First-principles data

Q: What does r²SCAN give for monoclinic BaIrO3 in C2/m?
A: The elongation of the equilibrium shape is 1.33, the flatness of the equilibrium shape is 1.01, the share of the equilibrium shape on its main form of face is 34 %, the mean surface energy of the equilibrium shape is 0.85 J/m², the formation energy of a 5 nm particle is -1.714 eV per atom and the sphericity of the equilibrium shape is 0.89.

Q: What does r2SCAN+rVV10 give for InSn2Bi in No. 59?
A: The elongation of the equilibrium shape is 1.15, the flatness of the equilibrium shape is 1.04, the share of the equilibrium shape on its main form of face is 26 %, the mean surface energy of the equilibrium shape is 0.56 J/m², the formation energy of a 5 nm particle is 0.173 eV per atom and the sphericity of the equilibrium shape is 0.94.

Q: What does r2SCAN+rVV10 give for Rb2Pt(CN)4 in Imma?
A: The elongation of the equilibrium shape is 1.2, the flatness of the equilibrium shape is 1.638, the share of the equilibrium shape on its main form of face is 41 %, the mean surface energy of the equilibrium shape is 0.27 J/m², the formation energy of a 5 nm particle is -0.217 eV per atom and the sphericity of the equilibrium shape is 0.86.

Task: estimate the r²SCAN result for HfPdCu in No. 107.
Answer: elongation of the equilibrium shape 1.13, flatness of the equilibrium shape 1, share of the equilibrium shape on its main form of face 38 %, mean surface energy of the equilibrium shape 1.94 J/m², formation energy of a 5 nm particle -0.293 eV per atom and sphericity of the equilibrium shape 0.93